First-principles data

In the lab, CoTiO3 (ilmenite type, R-3) shows a density of 4.986 g/cm³ (298 K, X-ray diffraction). Calculations on the cobalt titanium oxide CoTiO3 (R3c, No. 161) with r2SCAN+U yield a volumetric mass density of 4.99 g/cm3 and a decomposition energy (negative if stable) of 19 meV per atom.

Calculations on Ga3Al2N4P (Cm, No. 8) (+1% biaxial strain in the (010) plane) with PET-OMat-S (machine-learned potential) (remark: without LO-TO splitting) yield a maximum zone-center phonon frequency (no LO-TO splitting) of 642 cm^-1.

With r²SCAN, we obtain for ZnAl4As4Se (R3m, No. 160) a square root of the per-axis mean-square displacement (MSD) of Zn at 298 K of 0.111 Å, a square root of the per-axis mean-square displacement (MSD) of Al at 298 K of 0.091 Å, a square root of the per-axis mean-square displacement (MSD) of As at 298 K of 0.085 Å and a square root of the per-axis mean-square displacement (MSD) of Se at 298 K of 0.092 Å.

With HSE06 + SOC, we obtain for electron carriers in intermetallic SrCaMg2Sn2 (P3m1, No. 156) a Seebeck coefficient at 900 K and a carrier concentration of 1e+18 cm⁻³ of -50 μV/K, a Seebeck coefficient at 900 K and a carrier concentration of 1e+19 cm⁻³ of -51 μV/K, a Seebeck coefficient at 900 K and a carrier concentration of 1e+20 cm⁻³ of -59 μV/K and a Seebeck coefficient at 900 K and a carrier concentration of 1e+21 cm⁻³ of -59 μV/K.

With r2SCAN+rVV10, we obtain for a-Pb–Te–O (19 at.% Pb, 20.6 at.% Te and 60.3 at.% O) (remark: a learned potential made the glass) a gravimetric density of 6.675 g/cm3, a Young's modulus of 26.568 GPa, a mean cation coordination number of 4.466, an avg. bond length of 2.248 Å and a ΔE_form of -1.202 eV/atom.

Calculations on CsCl-type SmTl with r²SCAN yield an unscreened free-carrier plasma energy ħω_p of 3.72 eV, a ħω of the lowest plasmon of 4.38 eV, a width of the transparent window on the high-energy side of the plasmon of 0.00 eV, a −Re(ε)/Im(ε) at a wavelength of 633 nm of 0.24, a solar absorptance of an opaque sample of 38 % and a VLT (10 nm film) of 19 %.

Calculations on the strontium palladium silicide Sr3Pd4Si2 (C2/m, No. 12) with r²SCAN yield a Sr 4d partial density of states at the Fermi level per eV per Sr atom of 0.38, a Pd 4d partial density of states at the Fermi level per eV per Pd atom of 0.24 and a Si 3p partial density of states at the Fermi level per eV per Si atom of 0.72.

Calculations on Li5Cd4 (P-3m1) with MACE-MPA-0 (machine-learned potential) yield an elastic stiffness constant C44 of 13.45 GPa, a Poisson's ratio (Voigt–Reuss–Hill average) of 0.249, a speed of sound (longitudinal, polycrystalline) of 3.240 km/s, a transverse elastic wave velocity in the polycrystal of 1.872 km/s and a θ_D from elastic constants of 232.2 K.

With optB88-vdW, we obtain for WSTe (R3m, No. 160) (-0.5% biaxial strain in the (0001) plane) a theoretical electronic band gap of 0.66 eV.

With r2SCAN+U, we obtain for Sr6PuO8 (Fm-3m) a principal component of the electric field gradient at the strontium site of 5.33 ×10²¹ V/m², an asymmetry parameter of the electric field gradient at Sr of 0.64, a magnitude of C_Q(Sr) of 39.3 MHz and a Sr NQR frequency ν_NQR (highest line) of 6.33 MHz.

Calculations on the yttrium scandium selenide Y4ScSe7 (Cm, No. 8) with r2SCAN+rVV10 yield an Y 4d orbital occupancy per atom of 1.8, a Sc 3d orbital occupancy per atom of 1.7, a Se 4p orbital occupancy per atom of 4.7 and a normalized first moment of the occupied Se 4p projected density of states about E_F of -4.16 eV.

Calculations on the yttrium rhodium telluride Y3RhTe (P21/m, No. 11) with r2SCAN+rVV10 yield a mean ε2 over 800–2500 nm (interband only, no Drude term) of 23.